compound	symmetry	functional	remark	net moment [μB per formula unit]
W2TiVO8	Immm	DFT (PBE)	not the ground state	2.43
Sn$_{3}$Pd$_{12}$Mn	P4/mmm	r2SCAN meta-GGA	-	4.88
Bi$_{2}$MnSr	I-4m2	DFT (PBEsol)	-	0.00
zinc tin phosphide	R3m	r2SCAN meta-GGA	-	0.00
Sr2IrPb6	Fm-3m	r2SCAN meta-GGA	-	0.00
AlBiTe$_{3}$	P6$_{3}$mc	r²SCAN+D4	-	0.00
HfAg$_{2}$GeO$_{5}$	Pbcn	r2SCAN meta-GGA	-	0.00
SCBO	I-42m	r²SCAN+U	-	0.00